Cd2SnSiBi4 in I-42m was studied in MACE-MPA-0 (machine-learned potential), where its unit-cell volume (16 atoms) equals 592.5 Å³. the nickel cobalt silicide NiCoSi₄ in R-3m, rhombohedral was studied in SevenNet-l3i5 (machine-learned potential), where its cell volume V (hexagonal axes) equals 233.7 Å³, its number of formula units Z equals 3 and its volume per atom equals 12.98 Å³. Within SCAN+rVV10, intermetallic Mg₄Sc₄ZnCu in Cmmm, orthorhombic is found to have a volume of the unit cell of 415.4 Å³ and a number of formula units Z of 2. Within DFT-PBEsol, the hafnium tin oxide HfSnO₄ in C2/c, monoclinic is found to have a cell volume (24 atoms) of 270.7 Å³ and a volume per atom of 11.28 Å³. Within r²SCAN+rVV10, the cerium silver bromide CeAg₃Br₈ in R-3m, rhombohedral is found to have a volume of the conventional unit cell (hexagonal axes) of 1040 Å³, a number of formula units Z of 3 and a volume per atom of 28.89 Å³. intermetallic Mg₉Bi₈ in R3m, rhombohedral was studied in r²SCAN+rVV10, where its unit cell volume (hexagonal axes) equals 1483 Å³, its number of atoms in the cell equals 51 and its volume per atom equals 29.07 Å³. Within SevenNet-0 (machine-learned potential), La2ScGaO6 in P-6m2 is found to have a unit cell volume of 148.6 Å³ and a number of atoms in the cell of 10. the potassium copper oxide K₃CuO₂ in Ibam, orthorhombic was studied in DFT-HSE06, where its unit cell volume equals 488.0 Å³ and its number of atoms in the cell equals 24. the lead zirconium niobium oxide Pb₂ZrNbO₆ in P4/mmm, tetragonal was studied in DFT-PBEsol, where its unit-cell volume equals 137.0 Å³, its number of atoms in the cell equals 10 and its volume per atom equals 13.70 Å³. Ca2Ti2O5 in P4/mmm was studied in DFT-HSE06, where its conventional cell volume (Z = 1) equals 108.4 Å³. the samarium tantalum oxide Sm₃TaO₇ in Ama2, orthorhombic was studied in DFT-PBEsol, where its cell volume (44 atoms) equals 609.8 Å³. Within DFT-HSE06, the silver zinc indium sulfide AgZn₂InS₄ in I-42m, tetragonal is found to have a cell volume V of 355.4 Å³, a number of atoms in the cell of 16 and a volume per atom of 22.21 Å³. Within r²SCAN+rVV10, the yttrium gallium sulfide Y₂GaS₂ in P4/nmm, tetragonal is found to have a unit-cell volume of 215.1 Å³ and a number of atoms in the cell of 10. Within DFT-r2SCAN, SnGeMo2O8 in Imm2 (remark: not the ground state) is found to have a unit cell volume of 265.6 Å³ and a number of atoms in the cell of 24. the potassium copper molybdenum chloride KCuMoCl₆ in C2/c, monoclinic was studied in r²SCAN+U+rVV10, where its cell volume equals 949.3 Å³ and its number of atoms in the cell equals 36. the calcium osmium gallium oxide Ca₂OsGaO₆ in Fm-3m, cubic was studied in DFT-r2SCAN (remark: not the ground state), where its conventional cell volume (Z = 4) equals 460.4 Å³. Within DFT-PBEsol, intermetallic Sr₂Pd₂Bi₃ in C2/m, monoclinic is found to have a unit cell volume (14 atoms) of 375.5 Å³ and a volume per atom of 26.82 Å³. Within DFT-r2SCAN, the lithium zinc indium phosphide LiZnInP₂ in P-4m2, tetragonal is found to have a unit cell volume of 97.75 Å³ and a number of atoms in the cell of 5. intermetallic SrRhNiBi₂ in P4/nmm, tetragonal was studied in SevenNet-l3i5 (machine-learned potential), where its unit cell volume (Z = 2) equals 237.4 Å³. the manganese cobalt antimonide MnCoSb₄ in P2/m, monoclinic was studied in DFT-PBE (remark: doubtful), where its unit cell volume equals 133.6 Å³ and its number of atoms in the cell equals 6. Within DFT-r2SCAN, CaMg₂NP in P4/mmm, tetragonal is found to have a cell volume V of 82.69 Å³ and a number of formula units Z of 1. the strontium titanium niobium oxide Sr₂TiNbO₆ in I4/m, tetragonal was studied in MACE-MPA-0 (machine-learned potential), where its unit cell volume equals 258.2 Å³, its number of atoms in the cell equals 20 and its volume per atom equals 12.91 Å³. intermetallic Ta₃CoAu₂Zn₆ in Cmmm, orthorhombic was studied in DFT-PBEsol (remark: not the ground state), where its unit cell volume equals 355.3 Å³ and its number of formula units Z equals 2. Within DFT-r2SCAN, the cerium iron boride CeFe₄B₄ in P4₂/n, tetragonal is found to have a conventional cell volume of 190.3 Å³ and a number of atoms in the cell of 18.